Calculations on the interface of Sn0.09375Si0.90625 with Ge0.5Si0.5 on a (001) Si0.25Ge0.75 substrate with HSE06 + SOC yield a theoretical second layer's gap of 0.826 eV.